First-principles data

Task: estimate the r2SCAN result for Tl₄Cs₂O₇ (P3̄1m).
Answer: number of 5p electrons per cesium atom in filled states 5.9, band center ε_5p − E_VBM of occupied Cs states -7.11 eV, number of 6s electrons per thallium atom in filled states 0.8, band center ε_6s − E_VBM of occupied Tl states -4.86 eV, number of 6p electrons per thallium atom in filled states 0.8 and band center ε_6p − E_VBM of occupied Tl states -2.52 eV

Q: What does r2SCAN give for CoCePH (P4/nmm)?
A: The number of 3p electrons per phosphorus atom in filled states is 3.6, the EF-referenced center of mass of the occupied P 3p partial DOS is -4.20 eV, the number of 1s electrons per hydrogen atom in filled states is 1.1 and the EF-referenced center of mass of the occupied H 1s partial DOS is -4.22 eV.

Task: estimate the r²SCAN+U result for NaFe3Al6Si6O21(BO3)3F (R3m).
Answer: number of 2p electrons per boron atom in filled states 1.0, band center ε_2p − E_VBM of occupied B states -5.10 eV, number of 2p electrons per oxygen atom in filled states 5.1, band center ε_2p − E_VBM of occupied O states -3.24 eV, number of 2p electrons per fluorine atom in filled states 5.7 and band center ε_2p − E_VBM of occupied F states -3.95 eV

Q: What does r2SCAN give for Ti6TaFe5 (Immm)?
A: The number of 3d electrons per titanium atom in filled states is 2.9, the EF-referenced center of mass of the occupied Ti 3d partial DOS is -1.72 eV, the number of 5d electrons per tantalum atom in filled states is 4.4, the EF-referenced center of mass of the occupied Ta 5d partial DOS is -1.59 eV, the number of 3d electrons per iron atom in filled states is 6.9 and the EF-referenced center of mass of the occupied Fe 3d partial DOS is -2.03 eV.

Task: estimate the r2SCAN result for Al₂InAg₂ (P4/mbm).
Answer: number of 4d electrons per silver atom in filled states 9.7, EF-referenced center of mass of the occupied Ag 4d partial DOS -5.75 eV, number of 5s electrons per indium atom in filled states 1.3, EF-referenced center of mass of the occupied In 5s partial DOS -4.94 eV, number of 5p electrons per indium atom in filled states 1.9 and EF-referenced center of mass of the occupied In 5p partial DOS -3.83 eV

Q: What does r2SCAN give for PtSrP (Pmc2₁)?
A: The number of 5d electrons per platinum atom in filled states is 9.1, the band center ε_5d − E_VBM of occupied Pt states is -3.89 eV, the number of 3p electrons per phosphorus atom in filled states is 4.2 and the band center ε_3p − E_VBM of occupied P states is -3.67 eV.

Q: What does r²SCAN+rVV10 give for C₈H₁₂Br₂N₅ORe (P1̄)?
A: The number of 5d electrons per rhenium atom in filled states is 5.2, the band center ε_5d − E_VBM of occupied Re states is -3.19 eV, the number of 2p electrons per carbon atom in filled states is 2.7, the band center ε_2p − E_VBM of occupied C states is -6.61 eV, the number of 2p electrons per oxygen atom in filled states is 4.1 and the band center ε_2p − E_VBM of occupied O states is -6.17 eV.

Task: estimate the r2SCAN result for Mg₄GeS₆ (Cc).
Answer: number of 4s electrons per germanium atom in filled states 1.2, band center ε_4s − E_VBM of occupied Ge states -10.04 eV, number of 4p electrons per germanium atom in filled states 2.3, number of 3p electrons per sulfur atom in filled states 5.1 and band center ε_3p − E_VBM of occupied S states -1.93 eV

Q: What does r²SCAN+rVV10 give for AlHTe (P1)?
A: The number of 3p electrons per aluminum atom in filled states is 1.9, the number of 1s electrons per hydrogen atom in filled states is 1.0, the band center ε_1s − E_VBM of occupied H states is -5.63 eV, the number of 5s electrons per tellurium atom in filled states is 1.7, the band center ε_5s − E_VBM of occupied Te states is -10.93 eV and the number of 5p electrons per tellurium atom in filled states is 4.3.

Q: What does r²SCAN+rVV10 give for PuNp₂K₂Se₆ (C2/m)?
A: The number of 5f electrons per plutonium atom in filled states is 5.2, the EF-referenced center of mass of the occupied Pu 5f partial DOS is -1.29 eV, the number of 4p electrons per selenium atom in filled states is 4.6 and the EF-referenced center of mass of the occupied Se 4p partial DOS is -2.50 eV.

Task: estimate the r2SCAN result for Al₄Ac₃LaO₁₂ (R3̄m).
Answer: number of 6d electrons per actinium atom in filled states 1.1, band center ε_6d − E_VBM of occupied Ac states -2.56 eV, number of 5f electrons per actinium atom in filled states 0.4, band center ε_5f − E_VBM of occupied Ac states -2.22 eV, number of 2p electrons per oxygen atom in filled states 5.0 and band center ε_2p − E_VBM of occupied O states -2.07 eV

Q: What does r2SCAN give for In₁₆Fe₃Y₄ (P4/mmm)?
A: The number of 4d electrons per yttrium atom in filled states is 2.3, the EF-referenced center of mass of the occupied Y 4d partial DOS is -2.34 eV, the number of 3d electrons per iron atom in filled states is 6.8, the EF-referenced center of mass of the occupied Fe 3d partial DOS is -2.64 eV, the number of 5s electrons per indium atom in filled states is 1.1 and the EF-referenced center of mass of the occupied In 5s partial DOS is -5.88 eV.